DFT results

The complex formed by a Si vacancy defect and a S dopant on an O site in alpha-quartz SiO₂ was studied in HSE06, where its magnetic moment (q = +2) equals 0 μB, its magnetic moment (q = 0) equals 0 μB and its magnetic moment (q = -2) equals 0 μB. Within r2SCAN, Sc₂Sn₃TeO₁₂ (Cmmm) is found to have an average volume per atom of 12 Å3/atom. A C dopant on a Sb site in CdSnSbP (Cc) was studied in r²SCAN+rVV10 with HSE06 band edges, where its (0/−) acceptor level above the valence band equals 0.02 eV and its (0/−) acceptor level below the conduction band equals 0.57 eV. TiCu₅Au₆ (Immm) was studied in r2SCAN, where its E_f equals -0.1 eV atom⁻¹.